Simulation summary

Calculations on Cu2GaTi (space group Fm-3m) with PBEsol, quasi-harmonic to first order, at constant pressure yield a PBEsol specific heat at constant pressure at 300 K of 97.2 J/(mol K).
With PBEsol, quasi-harmonic to first order, at constant pressure, with the electrons' part, if any, we obtain for AcPdSn (space group Imm2) a PBEsol specific heat at constant pressure at 300 K of 76.2 J/(mol K).
With PBEsol, quasi-harmonic to first order, at constant pressure, with the electrons' part, if any, we obtain for CuErP2 (space group Pnma) a PBEsol specific heat at constant pressure at 300 K of 93.2 J/(mol K).
Calculations on MoNiP2 (space group P63/mmc) with PBEsol, quasi-harmonic to first order, at constant pressure, with the electrons' part, if any yield a PBEsol specific heat at constant pressure at 300 K of 87.6 J/(mol K).
Calculations on BaPbSn (space group P3m1) with PBEsol, quasi-harmonic to first order, at constant pressure yield a PBEsol specific heat at constant pressure at 300 K of 75.0 J/(mol K).
With PBEsol, quasi-harmonic to first order, at constant pressure, we obtain for ErInTe2 (space group R-3m) a PBEsol specific heat at constant pressure at 300 K of 101.2 J/(mol K).
With PBEsol, quasi-harmonic to first order, at constant pressure, with the electrons' part, if any, we obtain for P2PaRu2 (space group P-3m1) a PBEsol specific heat at constant pressure at 300 K of 115.0 J/(mol K).
With PBEsol, quasi-harmonic to first order, at constant pressure, with the electrons' part, if any, we obtain for InRuTb2 (space group Fm-3m) a PBEsol specific heat at constant pressure at 300 K of 101.2 J/(mol K).